Computed values

compound, symmetry, functional, B0 (RPA) [GPa], observed
elpasolite Rb₂NaYF₆, -, the RPA on the bulk modulus (on r2SCAN's orbitals), 41, -
TiN, -, the RPA on the bulk modulus (on r2SCAN's orbitals), 284, bulk modulus 325 GPa (cubic)
Ba₄Zr₃O₁₀, "I4/mmm, tetragonal", the RPA on the bulk modulus (on r2SCAN's orbitals), 143.5, -
Mg₂Be₂ON₂, "R3̄m, rhombohedral", the RPA on the bulk modulus (on r2SCAN's orbitals), 189, -